Computed values

- Y4CaS7 (Cm, monoclinic): r2SCAN (remark: without LO-TO splitting) top zone-centre optical mode 333 cm⁻¹
- Ba2SnVO6 (I4/mmm): r²SCAN+U (remark: without LO-TO splitting) top zone-centre optical mode 754 cm⁻¹